Calculated properties

With r2SCAN+rVV10, we obtain for C10H13N3O3 (P21) an average electron effective mass of 7.70 m_0.
With hybrid DFT (HSE06), we obtain for K5LiSbAs (R3m) an average electron effective mass of 0.16 m_0.
Calculations on LaAlS3 (P21/c) with DFT (r2SCAN) yield an average electron effective mass of 0.92 m_0.
Calculations on Al2B4SbPAs4 (Cm) with hybrid DFT (HSE06) (remark: doubtful) yield an average electron effective mass of 0.33 m_0.
With r2SCAN+rVV10, we obtain for bayerite (aluminium hydroxide) an average electron effective mass of 0.45 m_0.
With r2SCAN+U, we obtain for Mg3FeSi2O8 (P21/c) an average electron effective mass of 19.00 m_0.
With DFT (r2SCAN), we obtain for barium molybdate (Pnma) an average electron effective mass of 6.50 m_0.
With r2SCAN+U, we obtain for Ca2NiIrO6 (C2/m) an average electron effective mass of 2.40 m_0.